Simulation summary

Formula & Space group & System & Method & Remark & Midgap formation energy [eV] \\
\hline
SrMg3TiN4 & I41/a & Li on Sr's site, in the growth that favours it most & r2SCAN with HSE06 band edges & further charges may be stable & 1.29 \\
sulvanite-type Cu$_3$Se$_4$V & - & H$_{i}$, in the growth that favours it most & r2SCAN with HSE06 band edges & - & 2.00 \\
CN$_4$Si$_2$ & Aea2 & P$_{Si}$, in equilibrium with the phases into which the crystal would decompose & r2SCAN with HSE06 band edges & - & 0.93 \\
Sr6ScAl(BO3)6 & R-3 & Si on B's site, in the growth that favours it most & r2SCAN with HSE06 band edges & further charges may be stable & 0.75 \\
wurtzite BeSe & P63mc & interstitial Cu, in the growth that favours it most & r2SCAN with HSE06 band edges & - & 2.81 \\
α-INTi & Pmmn & N$_{i}$, in equilibrium with the phases into which the crystal would decompose & r2SCAN+rVV10 with HSE06 band edges & further charges may be stable & 2.46 \\
BCuHg$_2$S$_4$ & I$\bar{4}$ & Hg$_{Cu}$, in the growth that favours it most & r2SCAN with HSE06 band edges & further charges may be stable & 0.45 \\
BaHfN$_2$ & P4/nmm & C$_{N}$, site 2a at 0.75 0.25 0, in the growth that favours it most & r2SCAN with HSE06 band edges & further charges may be stable & 1.53 \\
chalcopyrite InAlAs2 & I-42d & As on In's site, in the growth that favours it most & r2SCAN+rVV10 with HSE06 band edges & - & 1.36 \\
WO(P2O7) & C2/m & interstitial H, in the growth that favours it most & r2SCAN+rVV10 with HSE06 band edges & further charges may be stable & -0.34 \\
Bi$_2$Se$_3$ & C2/m & Se$_{Bi}$, site 4i at 0.23 0 0.7, in the growth that favours it most & r2SCAN+rVV10 with HSE06 band edges & - & 1.09 \\
O$_4$VY & Cmcm & F$_{O}$, site 8f at 0 0.26 0.06, in the growth that favours it most & r2SCAN with HSE06 band edges & further charges may be stable & 0.18 \\
ZnInPS & R3m & interstitial H, in the growth that favours it most & r2SCAN with HSE06 band edges & - & 1.69 \\
titanite-type CaGe2O5 & C2/c & interstitial Ca, in the growth that favours it most & r2SCAN with HSE06 band edges & further charges may be stable & 3.55 \\
CaBi2Ta2O9 & Cmc21 & Bi on Ca's site, in the growth that favours it most & r2SCAN with HSE06 band edges & further charges may be stable & -0.46 \\
Na2MgSi5O12 & P2/c & Na on Mg's site, in the growth that favours it most & r2SCAN with HSE06 band edges & further charges may be stable & 0.29 \\